Simulation summary

| Formula | Space group | System | Functional | Result |
|---|---|---|---|---|
| Cs3CaCe2S6 | C2/m | - | r2SCAN+rVV10 | electric field gradient (EFG) V_zz at calcium nuclei 1.19 ×10²¹ V/m²; electric field gradient asymmetry η at the calcium nucleus 0.13; Ca quadrupolar coupling magnitude 1.17 MHz; highest Ca NQR frequency 0.251 MHz |
| Li4Ce3YSe8 | R-3m | - | r2SCAN shifted to the HSE06 gap | n(0) 2.29; clamped-ion dielectric permittivity ε(∞) 5.25; refractive index at a wavelength of 589 nm 2.40; double refraction at long wavelengths 0.094; birefringence Δn at 589 nm 0.121; threshold energy for direct absorption of 1 per micrometer 2.52 eV |
| Zr3MnAl3Si2 | P-62m | (10-10) surface, 22.7 Å film | r2SCAN+rVV10 | surface energy per unit area 1.9 J m-2 |
| Ni2RhP | Cmcm | - | r²SCAN | Ni 3d contribution to N(E_F) in states per eV per Ni atom 0.64; Rh 4d contribution to N(E_F) in states per eV per Rh atom 0.77; P 3p contribution to N(E_F) in states per eV per P atom 0.24 |
| Y6NiTe2 | P-62m | - | r2SCAN+rVV10 | electric field gradient (EFG) V_zz at nickel nuclei 8.25 ×10²¹ V/m²; electric field gradient asymmetry η at the nickel nucleus 0.08; Ni quadrupolar coupling magnitude 32.3 MHz; highest Ni NQR frequency 16.2 MHz; electric field gradient (EFG) V_zz at tellurium nuclei -11.0 ×10²¹ V/m²; electric field gradient asymmetry η at the tellurium nucleus 0.08 |
| Hf2ZrSb | Cmcm | - | r²SCAN | Sb 5p orbital occupancy per atom 3.6; occupied Sb 5p band centre relative to E_F -3.93 eV |
| InI | Cmcm | electrons | r2SCAN+SOC | peak thermoelectric power factor per relaxation time at 300 K for a thermopower magnitude of 100 μV/K or more 4.5 ×10¹⁰ W/(m K² s); peak thermoelectric power factor per relaxation time at 600 K for a thermopower magnitude of 100 μV/K or more 16 ×10¹⁰ W/(m K² s) |
| Pd3Cu3Al2 | Pmmm | - | r²SCAN | Drude plasma energy ħΩ_p 5.27 eV; rms band velocity at the Fermi level 7.31 ×10⁵ m/s; ρ·λ 14.0 ×10⁻¹⁶ Ω m²; ħω_p,min 4.28 eV; ω_p,max 5.96 eV; electrical resistivity times electron mean free path (ρ·λ) for transport along the best axis 11.4 ×10⁻¹⁶ Ω m² |